{"compound": "Li5Ni4AlO10", "space_group": "P1", "method": "r2SCAN+U", "n-type DOS effective mass [m_e]": 5.2, "effective density of states in the conduction band at room temperature [per cm³]": 3e+20, "spacing of the two lowest conduction bands in the spin channel of the CBM [eV]": 0.09, "effective mass of holes [m_e]": 2.7, "density-of-states mass md* for holes [m_e]": 3.6, "effective valence band density of states (300 K) [per cm³]": 1.7e+20}
{"compound": "RbOsOCl4", "space_group": "C2/m", "method": "r2SCAN+rVV10", "n-type DOS effective mass [m_e]": 6.8, "effective density of states in the conduction band at room temperature [per cm³]": 4.4e+20, "spacing of the two lowest conduction bands in the spin channel of the CBM [eV]": 0.56, "effective mass of holes [m_e]": 0.95, "density-of-states mass md* for holes [m_e]": 4.5, "effective valence band density of states (300 K) [per cm³]": 2.4e+20}
{"compound": "HoAl3Cl12", "space_group": "P3_112", "method": "r2SCAN+rVV10", "n-type DOS effective mass [m_e]": 12, "effective density of states in the conduction band at room temperature [per cm³]": 1.1e+21, "E_CB2 − E_CB1 [eV]": 0.00, "effective mass of holes [m_e]": 37, "density-of-states mass md* for holes [m_e]": 14, "effective valence band density of states (300 K) [per cm³]": 1.3e+21}
{"compound": "C4H12Cl3N4O2Rh", "space_group": "P-1", "method": "r2SCAN+rVV10", "n-type DOS effective mass [m_e]": 8.7, "effective density of states in the conduction band at room temperature [per cm³]": 6.5e+20, "E_CB2 − E_CB1 [eV]": 0.06, "effective mass of holes [m_e]": 7.2, "density-of-states mass md* for holes [m_e]": 6.7, "effective valence band density of states (300 K) [per cm³]": 4.4e+20}
{"compound": "LuNiF6", "space_group": "C2/m", "method": "r2SCAN+U", "n-type DOS effective mass [m_e]": 1.2, "effective density of states in the conduction band at room temperature [per cm³]": 3.2e+19, "exchange splitting between the conduction band minima of the two spin channels [eV]": 1.61, "effective mass of holes [m_e]": 1.4, "density-of-states mass md* for holes [m_e]": 3.1, "effective valence band density of states (300 K) [per cm³]": 1.4e+20}
{"compound": "Sr4Ti3IrO12", "space_group": "P4/m", "method": "r²SCAN", "n-type DOS effective mass [m_e]": 10, "effective density of states in the conduction band at room temperature [per cm³]": 8.4e+20, "spacing of the two lowest conduction bands in the spin channel of the CBM [eV]": 1.46, "effective mass of holes [m_e]": 3.0, "density-of-states mass md* for holes [m_e]": 9.1, "effective valence band density of states (300 K) [per cm³]": 6.9e+20}
{"compound": "Rb2Sc4O7", "space_group": "P-31m", "method": "r²SCAN", "n-type DOS effective mass [m_e]": 3.3, "effective density of states in the conduction band at room temperature [per cm³]": 1.5e+20, "E_CB2 − E_CB1 [eV]": 0.25, "effective mass of holes [m_e]": 3.2, "density-of-states mass md* for holes [m_e]": 7.7, "effective valence band density of states (300 K) [per cm³]": 5.4e+20}
{"compound": "Rb3Sc(AsO4)2", "space_group": "P-3m1", "method": "r²SCAN", "n-type DOS effective mass [m_e]": 0.66, "effective density of states in the conduction band at room temperature [per cm³]": 1.3e+19, "E_CB2 − E_CB1 [eV]": 0.52, "effective mass of holes [m_e]": 4.9, "density-of-states mass md* for holes [m_e]": 10, "effective valence band density of states (300 K) [per cm³]": 8.3e+20}
{"compound": "Ta2O5", "space_group": "C2/m", "method": "r2SCAN+rVV10", "n-type DOS effective mass [m_e]": 0.92, "effective density of states in the conduction band at room temperature [per cm³]": 2.2e+19, "E_CB2 − E_CB1 [eV]": 0.02, "effective mass of holes [m_e]": 2.4, "density-of-states mass md* for holes [m_e]": 4.7, "effective valence band density of states (300 K) [per cm³]": 2.6e+20}
{"compound": "Cs2SrCaAs2", "space_group": "P-4m2", "method": "r2SCAN+rVV10", "n-type DOS effective mass [m_e]": 0.29, "effective density of states in the conduction band at room temperature [per cm³]": 4e+18, "E_CB2 − E_CB1 [eV]": 0.12, "effective mass of holes [m_e]": 1.4, "density-of-states mass md* for holes [m_e]": 3.2, "effective valence band density of states (300 K) [per cm³]": 1.5e+20}
{"compound": "GdBrF2", "space_group": "R-3m", "method": "r2SCAN+rVV10", "n-type DOS effective mass [m_e]": 38, "effective density of states in the conduction band at room temperature [per cm³]": 5.8e+21, "spacing of the two lowest conduction bands in the spin channel of the CBM [eV]": 0.00, "exchange splitting between the conduction band minima of the two spin channels [eV]": 1.71, "effective mass of holes [m_e]": 2.3, "density-of-states mass md* for holes [m_e]": 3.6}
{"compound": "FeSeO4", "space_group": "Pnma", "method": "r2SCAN+U", "n-type DOS effective mass [m_e]": 0.51, "effective density of states in the conduction band at room temperature [per cm³]": 9.1e+18, "spacing of the two lowest conduction bands in the spin channel of the CBM [eV]": 1.16, "effective mass of holes [m_e]": 28, "density-of-states mass md* for holes [m_e]": 15, "effective valence band density of states (300 K) [per cm³]": 1.5e+21}
{"compound": "CsOsHCl6", "space_group": "P-1", "method": "r2SCAN+rVV10", "n-type DOS effective mass [m_e]": 7.5, "effective density of states in the conduction band at room temperature [per cm³]": 5.2e+20, "spacing of the two lowest conduction bands in the spin channel of the CBM [eV]": 0.12, "effective mass of holes [m_e]": 12, "density-of-states mass md* for holes [m_e]": 10, "effective valence band density of states (300 K) [per cm³]": 8.3e+20}
{"compound": "C10H6Te2", "space_group": "P-1", "method": "r2SCAN+rVV10", "n-type DOS effective mass [m_e]": 2.3, "effective density of states in the conduction band at room temperature [per cm³]": 8.7e+19, "E_CB2 − E_CB1 [eV]": 0.30, "effective mass of holes [m_e]": 2.7, "density-of-states mass md* for holes [m_e]": 4.1, "effective valence band density of states (300 K) [per cm³]": 2.1e+20}
{"compound": "K3PuO4(OH)2·2H2O", "space_group": "P2_1/c", "method": "r²SCAN", "n-type DOS effective mass [m_e]": 14, "effective density of states in the conduction band at room temperature [per cm³]": 1.3e+21, "spacing of the two lowest conduction bands in the spin channel of the CBM [eV]": 0.00, "exchange splitting between the conduction band minima of the two spin channels [eV]": 0.06, "density-of-states mass md* for holes [m_e]": 30, "effective valence band density of states (300 K) [per cm³]": 4.2e+21}
{"compound": "CsCdAsBr6", "space_group": "P312", "method": "r2SCAN+rVV10", "n-type DOS effective mass [m_e]": 3.1, "effective density of states in the conduction band at room temperature [per cm³]": 1.4e+20, "E_CB2 − E_CB1 [eV]": 0.22, "effective mass of holes [m_e]": 12, "density-of-states mass md* for holes [m_e]": 16, "effective valence band density of states (300 K) [per cm³]": 1.7e+21}
{"compound": "Ra2CdB6O12", "space_group": "R-3", "method": "r²SCAN", "n-type DOS effective mass [m_e]": 0.49, "effective density of states in the conduction band at room temperature [per cm³]": 8.7e+18, "E_CB2 − E_CB1 [eV]": 2.00, "effective mass of holes [m_e]": 3.3, "density-of-states mass md* for holes [m_e]": 9.9, "effective valence band density of states (300 K) [per cm³]": 7.8e+20}
{"compound": "(C10H10N2)(C4O4)", "space_group": "P-1", "method": "r2SCAN+rVV10", "n-type DOS effective mass [m_e]": 14, "effective density of states in the conduction band at room temperature [per cm³]": 1.3e+21, "E_CB2 − E_CB1 [eV]": 1.27, "effective mass of holes [m_e]": 16, "density-of-states mass md* for holes [m_e]": 12, "effective valence band density of states (300 K) [per cm³]": 1.1e+21}
{"compound": "MgTaF6", "space_group": "C2/m", "method": "r²SCAN", "n-type DOS effective mass [m_e]": 8.3, "effective density of states in the conduction band at room temperature [per cm³]": 6e+20, "spacing of the two lowest conduction bands in the spin channel of the CBM [eV]": 0.00, "exchange splitting between the conduction band minima of the two spin channels [eV]": 0.37, "effective mass of holes [m_e]": 18, "density-of-states mass md* for holes [m_e]": 13}
{"compound": "LiCe2I6", "space_group": "P-1", "method": "r2SCAN+rVV10", "n-type DOS effective mass [m_e]": 14, "effective density of states in the conduction band at room temperature [per cm³]": 1.3e+21, "spacing of the two lowest conduction bands in the spin channel of the CBM [eV]": 0.00, "exchange splitting between the conduction band minima of the two spin channels [eV]": 0.33, "density-of-states mass md* for holes [m_e]": 11, "effective valence band density of states (300 K) [per cm³]": 8.9e+20}
{"compound": "Ba3HfSn2O9", "space_group": "P-3m1", "method": "r²SCAN", "n-type DOS effective mass [m_e]": 0.32, "effective density of states in the conduction band at room temperature [per cm³]": 4.6e+18, "E_CB2 − E_CB1 [eV]": 2.04, "effective mass of holes [m_e]": 2.0, "density-of-states mass md* for holes [m_e]": 6.5, "effective valence band density of states (300 K) [per cm³]": 4.2e+20}
{"compound": "CaCmV2O6", "space_group": "Pc", "method": "r2SCAN+U", "n-type DOS effective mass [m_e]": 2.5, "effective density of states in the conduction band at room temperature [per cm³]": 9.7e+19, "spacing of the two lowest conduction bands in the spin channel of the CBM [eV]": 0.00, "exchange splitting between the conduction band minima of the two spin channels [eV]": 0.66, "effective mass of holes [m_e]": 4.2, "density-of-states mass md* for holes [m_e]": 5.5}
{"compound": "ordered Ga1.5Al0.5O3", "space_group": "R-3", "method": "r²SCAN", "n-type DOS effective mass [m_e]": 0.30, "effective density of states in the conduction band at room temperature [per cm³]": 4.1e+18, "E_CB2 − E_CB1 [eV]": 2.49, "effective mass of holes [m_e]": 2.3, "density-of-states mass md* for holes [m_e]": 7.3, "effective valence band density of states (300 K) [per cm³]": 5e+20}
{"compound": "C17H17ClO4", "space_group": "P-1", "method": "r2SCAN+rVV10", "n-type DOS effective mass [m_e]": 6.4, "effective density of states in the conduction band at room temperature [per cm³]": 4e+20, "E_CB2 − E_CB1 [eV]": 0.12, "effective mass of holes [m_e]": 16, "density-of-states mass md* for holes [m_e]": 10, "effective valence band density of states (300 K) [per cm³]": 8.1e+20}